Within r2SCAN+rVV10, monoclinic RhPd₃Bi₈ (space group P2/m, no. 10) is found to have a unit cell volume of 310.6 Å³ and a number of formula units Z of 1.
Within r2SCAN+rVV10, rhombohedral Ga₂Al₂BSb₅ (space group R3m, no. 160) is found to have a volume of the unit cell (hexagonal axes, 30 atoms) of 800.4 Å³.
hexagonal IrAu (space group P6̄m2, no. 187) was studied in PET-OMat-S (machine-learned potential), where its unit cell volume (2 atoms) equals 32.35 Å³ and its volume per atom equals 16.18 Å³.
C2H9N4O4As (space group Cc) was studied in r2SCAN+rVV10, where its conventional cell volume equals 717.6 Å³, its number of formula units Z equals 4 and its volume per atom equals 8.970 Å³.
orthorhombic SbICl₂ (space group Pnma, no. 62) was studied in r2SCAN+D4, where its unit cell volume equals 547.2 Å³ and its number of formula units Z equals 4.
Within HSE06, monoclinic ThVO₃N (space group C2/m, no. 12) is found to have a volume of the unit cell of 347.5 Å³ and a number of atoms in the cell of 24.
Within LAK, AlN (space group Fm-3m) is found to have a unit cell volume of 65.84 Å³, a number of atoms in the cell of 8 and a volume per atom of 8.230 Å³.
Within r2SCAN+rVV10, rhombohedral RbNa₃Li₂Sb₂ (space group R3̄m, no. 166) is found to have a conventional cell volume (hexagonal axes) of 645.6 Å³, a number of formula units Z of 3 and a volume per atom of 26.90 Å³.
Al (space group Fm-3m) was studied in PET-OMAD-S (machine-learned potential), where its unit cell volume (4 atoms) equals 64.72 Å³.
Within PBEsol, Y2Ni2CGe2 (space group C2/m) is found to have a unit cell volume (14 atoms) of 221.3 Å³ and a volume per atom of 15.81 Å³.
Within PBE0, orthorhombic calcium magnesium silicide (space group Pnma, no. 62) is found to have a unit cell volume (Z = 4) of 273.4 Å³.
Within r²SCAN, Y2NiRh (space group Fm-3m) is found to have a unit cell volume (Z = 4) of 313.6 Å³.
Within r2SCAN+rVV10, hexagonal silver iodide (space group P6₃/mmc, no. 194) is found to have a volume of the unit cell (8 atoms) of 224.7 Å³.
GaTe (space group R-3m) was studied in r2SCAN+D4, where its unit cell volume (hexagonal axes, Z = 6) equals 367.6 Å³.
Within r2SCAN+U, monoclinic Li₄CoFe₃(PO₄)₄ (space group Pm, no. 6) is found to have a volume of the conventional unit cell (28 atoms) of 289.0 Å³.
rhombohedral AuAg₃ (space group R3̄m, no. 166) was studied in MACE-MPA-0 (machine-learned potential), where its volume of the conventional unit cell (hexagonal axes) equals 215.8 Å³ and its number of atoms in the cell equals 12.